Calculations on RbNi(CN)2Br (I4/mmm) with r2SCAN yield a unit cell volume of 575.4 Å³ and a number of atoms in the cell of 28.
Calculations on Mg3Sc4Zr (P4/mmm) with MS-B86bl yield a unit cell volume of 192.7 Å³ and a number of formula units Z of 1.
Calculations on WNi3Si4 (R3) with r2SCAN yield a unit cell volume (hexagonal axes) of 290.9 Å³, a number of atoms in the cell of 24 and a volume per atom of 12.12 Å³.
With PBEsol, we obtain for PbHgSeTe (R3m) a unit cell volume (hexagonal axes) of 332.0 Å³ and a number of atoms in the cell of 12.
With r²SCAN+rVV10, we obtain for Ba8Bi4Rh3IrO20 (P1) a unit cell volume of 579.6 Å³, a number of formula units Z of 1 and a volume per atom of 16.10 Å³.
Calculations on HfRuCoZn (F-43m) with OFR2 yield a unit cell volume (Z = 4) of 224.1 Å³.
With CHGNet 0.3.0 (machine-learned potential), we obtain for zinc-blende ZnTe a unit cell volume (8 atoms) of 237.4 Å³.
With SevenNet-l3i5 (machine-learned potential), we obtain for HfZrAu10Ag4 (Cmmm) a unit cell volume of 589.8 Å³, a number of atoms in the cell of 32 and a volume per atom of 18.43 Å³.
With PBE, we obtain for Li2BiNbO6 (R-3) a unit cell volume (hexagonal axes) of 347.1 Å³, a number of atoms in the cell of 30 and a volume per atom of 11.57 Å³.
With SevenNet-l3i5+D3(BJ) (machine-learned potential), we obtain for tetragonal SiS2 (I-42d) a unit cell volume (Z = 4) of 256.0 Å³.
Calculations on Nb3VB8 (P6/mmm) with r2SCAN yield a unit cell volume (Z = 1) of 106.4 Å³ and a volume per atom of 8.870 Å³.
Calculations on Y2Co2Pd (I4/mmm) with PBEsol yield a unit cell volume (Z = 2) of 184.2 Å³.
With CHGNet 0.3.0 (machine-learned potential), we obtain for Fe2S3 (R-3c) a unit cell volume (hexagonal axes) of 415.6 Å³, a number of atoms in the cell of 30 and a volume per atom of 13.85 Å³.
With PBEsol, we obtain for Ta8CoSi3 (P422) a unit cell volume (Z = 1) of 188.1 Å³ and a volume per atom of 15.68 Å³.
With PBEsol, we obtain for CsCO3 (R-3c) a unit cell volume (hexagonal axes, 30 atoms) of 691.0 Å³.
With r2SCAN, we obtain for BaAgSb (P63/mmc) a unit cell volume of 190.8 Å³ and a number of atoms in the cell of 6.